DFT results

According to r2SCAN, MnGaCr4S8 (F-43m) has an absorption of a small sphere in water (400 to 700 nm) of 7.5 μm²/μm³ and an absorption of a small sphere in water (700 to 1350 nm) of 3.0 μm²/μm³.